First-principles data

## orthorhombic Cu₂SbTe [Amm2]
MACE-MPA-0 (machine-learned potential) results
unit cell volume: 173.7 Å³
number of formula units Z: 2
volume per atom: 21.72 Å³

## tetragonal WNb₃Ta₄ [P4/mmm]
r²SCAN results
unit cell volume (8 atoms): 141.8 Å³

## monoclinic zirconium tungsten molybdate (ZrWMoO₈) [P2₁]
r²SCAN+rVV10 results
unit cell volume (Z = 2): 280.3 Å³

## AlB2-type yttrium diboride
r²SCAN results
unit cell volume (Z = 1): 36.44 Å³